First-principles data

compound; symmetry; case; theory; remark; result
Cu10SnGe; C2/m; at 3 GPa; PET-OMat-S (machine-learned potential); -; lowest Γ-point phonon frequency excluding acoustic modes (imaginary reported as negative) 82.73 1/cm
SrNb6O16; Amm2, orthorhombic; -; HSE06; -; calculated E_gap 3.13 eV
SrCdS2O8; R-3, rhombohedral; fixed SrMgS2O8 cell; HSE06+BSE; -; "Eb (lowest direct exciton) 0.918 eV; refractive index n at 589 nm with electron-hole interaction 1.783"
amorphous ErTaO4 on monolayer WS2; -; -; r2SCAN with hybrid band edges; "a learned potential made the glass; this method failed its lab check; 4f levels left out"; "conduction band offset (barrier for electrons) 1.552 eV; valence band offset (barrier for holes) 2.058 eV"